Computed values

| formula | symmetry | functional | mean electron mass [electron masses] |
|---|---|---|---|
| Ho3GaS6 | Cmc21 | DFT-r2SCAN | 0.86 |
| FrF5 | C2/c | DFT-r2SCAN | 1.10 |